Computed values

BF6NO [No. 5] by DFT-HSE06 -> calculated E_g (direct) 4.13 eV
amorphous B51N32H17 at 2.584 g/cm³ by DFT-r2SCAN (remark: a learned potential made the glass) -> zero-frequency dielectric constant 8.553
Co4Cu3O12Tl [No. 204] by r2SCAN+U -> cell volume per atom 9 Å3/atom
Au2F8Zn [No. 14], Au-on-Zn antisite defect by DFT-HSE06 -> (+1/0) level relative to the valence band maximum 1.02 eV, (+1/0) level's depth below the conduction band minimum 2.90 eV, (0/-1) level relative to the valence band maximum 3.67 eV, (0/-1) level's depth below the conduction band minimum 0.25 eV
CrSbSe3 [No. 62], (001) surface plane, outermost layer Se, subsurface Sb by r2SCAN+rVV10 -> magnetic moment within the atomic spheres of the uppermost Cr atoms 2.96 μ_B
LiTaO3 [Pnma], interstitial O by DFT-HSE06 -> (+2/0) level relative to the valence band maximum 1.18 eV, (+2/0) level's depth below the conduction band minimum 3.06 eV, (0/-2) level relative to the valence band maximum 2.27 eV, (0/-2) level's depth below the conduction band minimum 1.97 eV
InLaMg2Si [No. 107] by mBEEF -> calculated bandgap 0.0 eV
Ag2InSiTe4 [No. 42] by r2SCAN+rVV10 -> principal component of the electric field gradient at the silicon site -0.77 ×10²¹ V/m², Si quadrupolar asymmetry parameter η_Q 0.45